According to r²SCAN, rhombohedral SrCa2WO6 (space group R3) (T = 600 K) has an upper cut-off frequency enclosing 50% of the integrated spectral thermal conductivity κ(ω) for 100 nm grains of 59 cm-1 and an upper cut-off frequency enclosing 90% of the integrated spectral thermal conductivity κ(ω) for 100 nm grains of 158 cm-1. According to r²SCAN, SmMoO4F (space group P21/c) (at 300 K) has an upper cut-off frequency enclosing 50% of the integrated spectral thermal conductivity κ(ω) for 100 nm grains of 53 cm-1 and an upper cut-off frequency enclosing 90% of the integrated spectral thermal conductivity κ(ω) for 100 nm grains of 362 cm-1. According to r²SCAN, Dy2TiO5 (space group Pnma) (at 300 K) has an upper cut-off frequency enclosing 50% of the integrated spectral thermal conductivity κ(ω) for 100 nm grains of 75 cm-1 and an upper cut-off frequency enclosing 90% of the integrated spectral thermal conductivity κ(ω) for 100 nm grains of 274 cm-1. At the r2SCAN+U level, orthorhombic Mg14NiCoO16 (space group Pmmm) (T = 300 K) shows an upper cut-off frequency enclosing 50% of the integrated spectral thermal conductivity κ(ω) for 100 nm grains of 176 cm-1 and an upper cut-off frequency enclosing 90% of the integrated spectral thermal conductivity κ(ω) for 100 nm grains of 417 cm-1. At the r2SCAN+U level, tetragonal CrZrSbO6 (space group P42nm) (T = 300 K) shows an upper cut-off frequency enclosing 50% of the integrated spectral thermal conductivity κ(ω) for 100 nm grains of 113 cm-1 and an upper cut-off frequency enclosing 90% of the integrated spectral thermal conductivity κ(ω) for 100 nm grains of 277 cm-1. At the r2SCAN+U level, rhombohedral CaV(CO3)2 (space group R-3) (T = 300 K) shows an upper cut-off frequency enclosing 50% of the integrated spectral thermal conductivity κ(ω) for 100 nm grains of 103 cm-1 and an upper cut-off frequency enclosing 90% of the integrated spectral thermal conductivity κ(ω) for 100 nm grains of 224 cm-1. According to r2SCAN+rVV10, Nb(S2)(P2S6) (space group Cmce) (at 300 K) has an upper cut-off frequency enclosing 50% of the integrated spectral thermal conductivity κ(ω) for 100 nm grains of 44 cm-1 and an upper cut-off frequency enclosing 90% of the integrated spectral thermal conductivity κ(ω) for 100 nm grains of 160 cm-1. According to r²SCAN, SrMg2Al2N4 (space group Cm) (at 600 K) has an upper cut-off frequency enclosing 50% of the integrated spectral thermal conductivity κ(ω) for 100 nm grains of 174 cm-1 and an upper cut-off frequency enclosing 90% of the integrated spectral thermal conductivity κ(ω) for 100 nm grains of 440 cm-1. At the r2SCAN+U level, orthorhombic Sr2FeScO5 (space group Cmc21) (T = 600 K) shows an upper cut-off frequency enclosing 50% of the integrated spectral thermal conductivity κ(ω) for 100 nm grains of 82 cm-1 and an upper cut-off frequency enclosing 90% of the integrated spectral thermal conductivity κ(ω) for 100 nm grains of 289 cm-1. According to r2SCAN+rVV10, orthorhombic C4H4Li2O6 (space group C2221) (T = 300 K) has an upper cut-off frequency enclosing 50% of the integrated spectral thermal conductivity κ(ω) for 100 nm grains of 66 cm-1 and an upper cut-off frequency enclosing 90% of the integrated spectral thermal conductivity κ(ω) for 100 nm grains of 201 cm-1. At the r2SCAN+rVV10 level, K4HgSb2 (space group R-3m) (at 300 K) shows an upper cut-off frequency enclosing 50% of the integrated spectral thermal conductivity κ(ω) for 100 nm grains of 26 cm-1 and an upper cut-off frequency enclosing 90% of the integrated spectral thermal conductivity κ(ω) for 100 nm grains of 68 cm-1. At the r²SCAN level, SrMgSn(PO4)2 (space group P-1) (at 300 K) shows an upper cut-off frequency enclosing 50% of the integrated spectral thermal conductivity κ(ω) for 100 nm grains of 44 cm-1 and an upper cut-off frequency enclosing 90% of the integrated spectral thermal conductivity κ(ω) for 100 nm grains of 185 cm-1.